[DFT-r2SCAN] hexagonal molybdenum phosphide (P-6m2, No. 187), +0.8% strain applied along the [0001] axis: 300 K lattice-scattering resistivity in the basal plane = 12.72 μΩ cm, phonon-induced electrical resistivity in the c direction at room temperature = 9.281 μΩ cm, EPC constant λ = 0.283, electronic mean free path ℓ at room temperature = 10.56 nm
[r2SCAN+U fit to orders] LiVPO4 (Cmcm), transition: Néel: Weiss temperature θ from a fit to spin-configuration energies = -381 K, magnon band width W_mag (fit to spin configurations) = 62 meV, spin-wave velocity (total-energy mapping) = 28.5 km/s
[VASP (PBEsol)] beryllium-doped c-BN with a doping level of 10^19.2 cm⁻³, grown in 10^−3.5 bar of hydrogen at 1400 °C (anion share 1) and post-annealed at 575 °C (remark: hydrogen from H2 or its compound with the anion, whichever gives it the lower chemical potential; in holes, at the solubility limit): doping limit in cm⁻³ (log10) = 18.89
[DFT-r2SCAN] Bi2O3 (P-421c): static εr = 34; vs experimental value: Bi2O3 (P21/c): static permittivity 18.2 (298 K, at 2 MHz)
[r2SCAN+rVV10] tetragonal HgI4 (P-4m2, No. 115): mass per unit volume = 5.44 g cm⁻³, energy above the convex hull of competing phases = 85 meV per atom, E_coh = 1.42 eV atom⁻¹, density of states at the Fermi level = 0.18 per eV per atom
[DFT-r2SCAN] (102) tetragonal BaNi2As2 surface, non-spin-polarized: electron work function = 3.8 eV
[G₀W₀@r2SCAN] Cs2KP (P63/mmc): G0W0-corrected r2SCAN minimum direct band gap = 1.02 eV, energy of the minimum direct gap above Eg in r²SCAN-based G₀W₀ = 0.18 eV
[DFT-r2SCAN] tetragonal Hf2Co2Sn (P4/mbm, No. 127): V/N = 17 Å3/atom
[r2SCAN+rVV10] Cs2AuTaS4 (C2): mass per unit volume = 5.17 g cm⁻³, E_coh = 4.45 eV atom⁻¹
[DFT-HSE06] monoclinic bismuth monobromide (C2/m, No. 12): calculated direct band gap = 0.83 eV
[DFT-PBEsol] tetragonal AlB2N2P (I-4m2, No. 119), biaxial ε∥ = -1.2%, (001) plane: polycrystalline P-wave velocity = 11.84 km/s, shear sound speed (polycrystalline) = 7.212 km/s, θD from elastic constants = 1134 K
[GW (G₀W₀@PBE)] fluorite-type strontium fluoride: calculated electronic band gap = 10.2 eV
[DFT-HSE06] monoclinic Na2ZnGeO4 (Pc, No. 7): magnetic moment = 0.0 μB/atom
[r2SCAN+rVV10] hexagonal K3Cu4Se4 (P-6m2, No. 187): magnetic moment = 0.0 μB/atom
[DFT-r2SCAN] hexagonal Zr3Mo3BP2 (P-62m, No. 189): V/N = 15 Å3/atom
[DFT-PBEsol] zinc-blende cadmium telluride (F-43m, No. 216), at a pressure of 4.5 GPa: mh* (harmonic average over directions) = 0.161 m_0, G_VRH = 11.90 GPa, Hill Young's modulus EH = 33.55 GPa, elastic stiffness constant C11 = 71.08 GPa, elastic stiffness constant C12 = 57.85 GPa; vs experimental value: CdTe (F-43m) at ambient pressure: hole mass 0.72 m_e, shear modulus 13.9 GPa (polycrystal); CdTe (cubic, F-43m) at ambient pressure: Young's modulus 36.52 GPa; CdTe (zinc blende, F-43m) at ambient pressure: C12 37.4 GPa (298 K); CdTe (zincblende, F-43m) at ambient pressure: C11 53 GPa